Compound; Symmetry; Case; Theory; Result
InSe2; P1; -; DD-r2SCANH; calculated direct band gap 1.507 eV
VSn2O6; Pnma, orthorhombic; -; r2SCAN+U+rVV10; "crystallographic density D_x 6.10 g cm⁻³; E_hull (compound itself excluded from the hull) 30 meV atom⁻¹"
C16H10HgN4S4; C2; -1.6% biaxial strain in the (001) plane; rVV10; "E_strain 0.415 meV atom⁻¹; ⟨σ_∥⟩ (tension positive) -0.466 GPa"
CaRh2O4; Fd-3m; electrons; r2SCAN + spin-orbit coupling; "maximum PF/τ at 300 K 24 ×10¹⁰ W/(m K² s); maximum PF/τ at 600 K 54 ×10¹⁰ W/(m K² s); maximum PF/τ at 900 K 69 ×10¹⁰ W/(m K² s)"